DFT results

CaCu4In (F-43m) ([001] axis strained uniaxially by -0.75%) was studied in r2SCAN, where its ρ_calc equals 7.341 g/cm³, its ⟨dNN⟩ equals 2.665 Å, its shortest Cu–neighbor distance in the first coordination shell equals 2.517 Å, its distance from Cu to its farthest first-shell neighbor equals 2.557 Å and its average transverse strain equals 0.253 %.
Within r2SCAN+rVV10, a-TiO2–PbO–Nb2O5 (70.7 mol% TiO2, 20.7 mol% PbO, 8.7 mol% Nb2O5) (remark: a learned potential made the glass) is found to have a density d of 5.14 g/cm³.
Lu4Cu4O4SSe3 (P4mm) was studied in PBEsol, where its ρ_calc equals 8.883 g/cm³, its ⟨dNN⟩ equals 2.291 Å, its a equals 5.328 Å, its unit-cell parameter c equals 8.474 Å and its mean bond length between the Lu site and its 4 nearest neighbours equals 2.180 Å.
a-Sn12As23Te65 (at.%) was studied in r2SCAN+rVV10 (remark: a learned potential made the glass), where its volumetric mass density equals 5.676 g/cm³, its Young's modulus of elasticity equals 21.854 GPa, its average coordination number equals 2.603, its bond length averaged over all bonds equals 2.796 Å and its formation energy E_f equals 0.043 eV atom⁻¹.
Cd3Sn2S3Te2 (R3m) was studied in PBEsol, where its ρ_calc equals 6.385 g/cm³, its ⟨dNN⟩ equals 2.818 Å, its a equals 4.095 Å, its unit-cell parameter c equals 49.76 Å and its mean bond length between the Cd site and its 6 nearest neighbours equals 2.839 Å.
Hf2Hg2N (P-3m1) was studied in r2SCAN, where its ρ_calc equals 14.59 g/cm³, its energy relative to competing phases equals 13 meV atom⁻¹, its cohesion energy equals 4.53 eV atom⁻¹ and its density of states at the Fermi level equals 0.28 per eV per atom.
K3BaBi4MnFe7O20 (Pmm2) was studied in r2SCAN, where its ρ_calc equals 6.56 g/cm³, its energy relative to competing phases equals 36 meV atom⁻¹ and its cohesion energy equals 4.66 eV atom⁻¹.
PbBiAsF2 (R3m) was studied in rev-vdW-DF2, where its ρ_calc equals 7.59 g/cm³ and its energy relative to competing phases equals 72 meV atom⁻¹.
PdSeS (P212121) was studied in vdW-DF3-opt2, where its ρ_calc equals 5.95 g/cm³ and its energy relative to competing phases equals 35 meV atom⁻¹.
Within r2SCAN+rVV10, PtSbAs (P213) is found to have a ρ_calc of 10.72 g/cm³, an energy relative to competing phases of 18 meV atom⁻¹ and a cohesion energy of 4.54 eV atom⁻¹.
NaAlTe3 (Pnma) was studied in r2SCAN+rVV10, where its ρ_calc equals 4.42 g/cm³, its energy relative to competing phases equals 12 meV atom⁻¹ and its cohesion energy equals 3.13 eV atom⁻¹.
Ca3Bi4 (Cmcm) was studied in r2SCAN+rVV10, where its ρ_calc equals 7.11 g/cm³, its energy relative to competing phases equals 48 meV atom⁻¹, its cohesion energy equals 3.17 eV atom⁻¹ and its density of states at the Fermi level equals 0.38 per eV per atom.